Task: estimate the PET-OMat-S (machine-learned potential) result for BeCdSn2SbAs3 [Cm].
Answer: volume of the unit cell (16 atoms) 437.5 Å³

Task: estimate the r2SCAN meta-GGA result for SrSiP2 [P4_12_12].
Answer: volume of the unit cell 1471 Å³ and number of formula units Z 16

Q: What does r2SCAN meta-GGA give for aluminum (Al)?
A: The volume of the unit cell (4 atoms) is 63.75 Å³ and the volume per atom is 15.94 Å³.

Task: estimate the r2SCAN meta-GGA result for InAl2GaAsSb3 [Pm].
Answer: volume of the unit cell (8 atoms) 231.4 Å³ and volume per atom 28.92 Å³

Task: estimate the r2SCAN+rVV10 result for Sn3S13 [Cm].
Answer: volume of the unit cell 782.4 Å³ and number of formula units Z 2

Task: estimate the r2SCAN+rVV10 result for rock-salt lanthanum antimonide.
Answer: volume of the unit cell (8 atoms) 278.7 Å³

Task: estimate the MACE-MPA-0 (machine-learned potential) result for Ir5Pt3 [P4/mmm].
Answer: volume of the unit cell (8 atoms) 118.4 Å³

Q: What does r2SCAN meta-GGA give for Rb3YCl6 [R-3]?
A: The volume of the unit cell (hexagonal axes) is 1064 Å³ and the number of formula units Z is 3.

Task: estimate the r2SCAN meta-GGA result for LiCaAlF6 [P-31c].
Answer: volume of the unit cell (18 atoms) 207.9 Å³

Q: What does r2SCAN meta-GGA give for AgMo6Se2S6 [R-3]?
A: The volume of the unit cell (hexagonal axes) is 846.9 Å³ and the number of atoms in the cell is 45.

Task: estimate the DFT (PBEsol) result for LaNiIn [P-62m].
Answer: volume of the unit cell 193.6 Å³, number of atoms in the cell 9 and volume per atom 21.51 Å³

Task: estimate the r2SCAN meta-GGA result for InGaAl8P8Sb2 [C2].
Answer: volume of the unit cell 899.6 Å³ and number of formula units Z 2

Q: What does PET-OMAD-S (machine-learned potential) give for TaGa3 [I4/mmm]?
A: The volume of the unit cell (8 atoms) is 123.2 Å³.

Q: What does PET-MAD-S 1.6 (machine-learned potential) give for PdGa3 [Cmcm]?
A: The volume of the unit cell (Z = 4) is 263.2 Å³.

Q: What does PBE+U give for NaCaFeF6 [P-31c]?
A: The volume of the unit cell (18 atoms) is 254.2 Å³.

Task: estimate the AM05 result for Sc3Cu2Sn3 [P-62m].
Answer: volume of the unit cell 155.5 Å³ and number of formula units Z 1

Q: What does r2SCAN meta-GGA give for Ni4Pt2Ga [P1]?
A: The volume of the unit cell is 174.7 Å³ and the number of formula units Z is 2.

Q: What does PET-OMat-S (machine-learned potential) give for Ag5In [Pmm2]?
A: The volume of the unit cell (Z = 2) is 226.0 Å³.

Q: What does PET-OMAD-S (machine-learned potential) give for Zn3SnTe4 [I-42m]?
A: The volume of the unit cell is 507.0 Å³ and the number of formula units Z is 2.

Q: What does HSE06+D3 give for bismuth selenobromide (BiSeBr) [P6_3mc]?
A: The volume of the unit cell (6 atoms) is 194.0 Å³ and the volume per atom is 32.34 Å³.

Q: What does r2SCAN meta-GGA give for Mn2CrTiS6 [R3] (remark: not the ground state)?
A: The volume of the unit cell (hexagonal axes, Z = 3) is 540.5 Å³ and the volume per atom is 18.02 Å³.

Task: estimate the DFT (PBEsol) result for Sr2NiI [P21/m].
Answer: volume of the unit cell 252.9 Å³ and number of formula units Z 2

Task: estimate the vdW-DF result for In2GaAlSb3P [Cm].
Answer: volume of the unit cell 521.2 Å³, number of atoms in the cell 16 and volume per atom 32.57 Å³

Q: What does r2SCAN meta-GGA give for LaIr2Si2N [I4/mmm]?
A: The volume of the unit cell (12 atoms) is 192.0 Å³ and the volume per atom is 16.00 Å³.

Q: What does r2SCAN meta-GGA give for Y3PS3 [Pm-3m]?
A: The volume of the unit cell (7 atoms) is 170.7 Å³.

Task: estimate the r2SCAN meta-GGA result for Cs2TlLuF6 [P21/c].
Answer: volume of the unit cell 435.6 Å³ and number of formula units Z 2

Q: What does PET-OMat-S (machine-learned potential) give for MoSiC2 [P-4m2]?
A: The volume of the unit cell (4 atoms) is 46.88 Å³.

Q: What does PBE+D3(BJ) give for ZrPCl [P3m1]?
A: The volume of the unit cell is 68.29 Å³, the number of formula units Z is 1 and the volume per atom is 22.76 Å³.

Task: estimate the PET-OMat-S (machine-learned potential) result for TiTaV2O8 [P2/m].
Answer: volume of the unit cell (Z = 1) 132.4 Å³

Q: What does r2SCAN meta-GGA give for VMo4 [R-3m]?
A: The volume of the unit cell (hexagonal axes, 15 atoms) is 227.0 Å³.

Task: estimate the r2SCAN meta-GGA result for SrLaPt2Sb2 [P-3m1].
Answer: volume of the unit cell (6 atoms) 158.9 Å³

Task: estimate the GFN1-xTB (tight binding) result for InGa3As4 [P-4m2].
Answer: volume of the unit cell 194.9 Å³, number of formula units Z 1 and volume per atom 24.37 Å³